Calculated properties

With DFT-r2SCAN, we obtain for BaCdTiSe₄ [P4/nbm] a unit cell volume of 449.5 Å³, a number of atoms in the cell of 14 and a volume per atom of 32.11 Å³.
With DFT-PBE, we obtain for InAuSb2 [R3m] a unit cell volume (hexagonal axes, 12 atoms) of 406.9 Å³.
With DFT-r2SCAN, we obtain for RbAgH2I4 [I222] a cell volume of 558.0 Å³, a number of formula units Z of 2 and a volume per atom of 34.88 Å³.
Calculations on VNbO4 [Cmm2] with DFT-r2SCAN yield a conventional cell volume of 132.6 Å³, a number of formula units Z of 2 and a volume per atom of 11.05 Å³.